## CaMn2(PO4)2 [C2/c]
r²SCAN+U results
electric field gradient V$_{zz}$ at Ca: 1.53 ×10²¹ V/m²
calcium electric field gradient (EFG) asymmetry parameter: 0.76
magnitude of C$_Q$(Ca): 1.51 MHz
highest zero-field quadrupole resonance frequency of the Ca nuclei: 0.303 MHz

## zinc blende GaAs [F$\bar{4}$3m], $\mathrm{O_{As}}$–$\mathrm{Si_{Ga}}$ center
HSE06 hybrid DFT results
remark: O_As–Si_Ga(-2) has rearranged away from the named sites
net spin magnetic moment m$_s$ at defect charge -2: 0 Bohr magnetons

## Ba3Fe2TiO9 [P-3m1]
r²SCAN+U results
on-site magnetic moment m_Ti: -0.03 Bohr magnetons

## TlPF6 [R-3]
DFT (PBEsol) results
remark: doubtful: two programs disagree under PBEsol
Poisson's ratio (Voigt–Reuss–Hill average): 0.315

## rhombohedral Rb$_2$CaSe$_2$O$_8$ [R$\bar{3}$m]
HSE06 hybrid DFT results
electron effective mass: 0.48 m0

## Zr3Pd4 [R-3]
r2SCAN meta-GGA results
remark: metallic, and in good metals electrons carry most of the heat
B/G ratio: 4.93
longitudinal sound velocity: 4.65 km s⁻¹
transverse elastic wave velocity v$_t$: 1.86 km s⁻¹
average sound velocity: 2.10 km s⁻¹
T$_{Debye}$: 239 K
minimum lattice thermal conductivity: 0.68 W/(m·K)

## orthorhombic In$_3$AlN$_2$Sb$_2$ [Pmm2]
r2SCAN meta-GGA results
frequency of the lowest Γ-point optical mode (negative values denote imaginary frequencies): 23.44 1/cm

## CaCu3Mn2Ru2O12 [C2/m]
r²SCAN+U results
Bader volume averaged over Ca sites: 10.9 Å³
Bader volume averaged over Cu sites: 9.4 Å³
Bader volume averaged over Mn sites: 7.3 Å³
Bader volume averaged over Ru sites: 9.8 Å³
Bader volume averaged over O sites: 10.6 Å³

## monoclinic Ba$_3$Sr$_3$P$_3$ICl$_2$ [Cm]
r2SCAN meta-GGA results
frequency of the lowest Γ-point optical mode (negative values denote imaginary frequencies): 59.54 1/cm

## trigonal RbMgIrCl$_6$ [P312]
PET-MAD-S 1.6 (machine-learned potential) results
C$_{44}$: 8.51 GPa
Poisson's ratio (Voigt–Reuss–Hill average): 0.294
v$_L$ (polycrystal): 3.200 km s⁻¹
S-wave velocity of the polycrystalline material: 1.729 km s⁻¹
Debye characteristic temperature from elastic data: 188.7 K

## orthorhombic CrRh$_4$Al$_3$ [Pmmm]
r2SCAN meta-GGA results
N_3d(E$_F$) of Cr in states/(eV·Cr atom): 1.40
N_4d(E$_F$) of Rh in states/(eV·Rh atom): 0.53
N_3p(E$_F$) of Al in states/(eV·Al atom): 0.085

## Ti2Ga3B [Imm2]
AM05 results
remark: doubtful: it includes the strain energy of another functional's geometry
enthalpy of formation: -0.22 eV/atom

## SrY2S4 [Fd-3m]
r²SCAN + SOC results
valence-band spin-splitting energy: 0.00 meV
linear spin-splitting coefficient for holes: 0.00 eV Å
spin-orbit-induced spin splitting in the conduction band: 0.00 meV
spin-splitting strength α in the conduction band: 0.00 eV Å

## Y3Cu4Ag2 [C2/m]
r2SCAN meta-GGA results
mean Bader charge on yttrium atoms: 1.68 e
mean Bader charge on copper atoms: -0.77 e
mean Bader charge on silver atoms: -0.98 e

## tetragonal AgZn$_2$AlSe$_4$ [I$\bar{4}$2m], holes
HSE06 + SOC results
S at carrier concentration 1e+18 cm⁻³ and T = 300 K: 496 μV K⁻¹
S at carrier concentration 1e+19 cm⁻³ and T = 300 K: 306 μV K⁻¹
S at carrier concentration 1e+20 cm⁻³ and T = 300 K: 155 μV K⁻¹
S at carrier concentration 1e+21 cm⁻³ and T = 300 K: 63 μV K⁻¹

## rhombohedral Bi$_2$GeTe$_4$ (0001) on top of β-PbF$_2$ (111)
r²SCAN+rVV10 results
W$_{sep}$: 0.341 J/m2
smallest cross-interface atomic separation: 3.56 Å
potential step due to the interface dipole: 0.0382 eV